First-principles data

RbAuCl4 (C2/c) was studied in optB86b-vdW, where its unit cell volume (24 atoms) equals 682.6 Å³.
Within r2SCANh, Rb16Li8Al8H47Cl (P1) is found to have a unit-cell volume of 1189 Å³, a number of formula units Z of 1 and a volume per atom of 14.86 Å³.
YTaO4 (P-4m2) was studied in MACE-MPA-0 (machine-learned potential), where its volume of the conventional unit cell equals 70.06 Å³ and its number of atoms in the cell equals 6.
Li2CdGeSe2Te2 (Fmm2) was studied in r²SCAN, where its cell volume V equals 886.2 Å³ and its number of atoms in the cell equals 32.
Within PBEsol, ZrVCoSi2 (I-4m2) is found to have a unit cell volume of 143.3 Å³ and a number of atoms in the cell of 10.
Within OFR2, Ni2AuTe6 (P-31m) is found to have a unit cell volume (9 atoms) of 211.0 Å³.
ordered Ba0.5Ca0.5TaO3 (P4/mmm) was studied in MACE-MPA-0 (machine-learned potential), where its cell volume V equals 135.4 Å³ and its number of atoms in the cell equals 10.
Within HSE06, Al4N3As (R-3m) is found to have a unit-cell volume (hexagonal axes) of 257.6 Å³, a number of formula units Z of 3 and a volume per atom of 10.73 Å³.